Simulation summary

Q: What does AFQMC on cohesion (against r2SCAN) give for antiperovskite Mg3AsN [Pm-3m]?
A: The AFQMC correction to the cohesive energy is -0.04 eV atom⁻¹.